RbKMnS3 (P-1)
functional: r2SCAN+rVV10
unit cell volume: 330.1 Å³
number of formula units Z: 2

trigonal NaThAgAs₂ (P3m1, no. 156)
functional: r²SCAN
unit cell volume: 125.3 Å³
number of formula units Z: 1
volume per atom: 25.07 Å³